Calculated properties

- monoclinic La2CuRuO6 [C2/m]: DFT-r2SCAN distance to the convex hull 29 meV per atom, cohesive energy Ec 5.90 eV/atom, total density of states (TDOS) at EF 0.29 per eV per atom, bare electronic specific heat coefficient γ 6.8 mJ/(mol K²), D_calc 7.15 g/cm^3
- tetragonal MgZr2Ir2 [P4/mbm]: DFT-r2SCAN distance to the convex hull 54 meV per atom, cohesive energy Ec 6.21 eV/atom, total density of states (TDOS) at EF 0.68 per eV per atom, bare electronic specific heat coefficient γ 8.00 mJ/(mol K²), D_calc 10.34 g/cm^3, DFT+SOC formation energy -0.739 eV/atom
- Sc6RuCu5 [Cmmm]: DFT-r2SCAN distance to the convex hull 5 meV per atom, cohesive energy Ec 4.50 eV/atom, total density of states (TDOS) at EF 0.71 per eV per atom, bare electronic specific heat coefficient γ 19.9 mJ/(mol K²), D_calc 5.65 g/cm^3
- hexagonal Ti3AsTe3 [P63/m]: r²SCAN+rVV10 distance to the convex hull 1 meV per atom, cohesive energy Ec 4.55 eV/atom, total density of states (TDOS) at EF 0.41 per eV per atom, bare electronic specific heat coefficient γ 6.72 mJ/(mol K²), D_calc 5.73 g/cm^3, DFT+SOC formation energy -0.924 eV/atom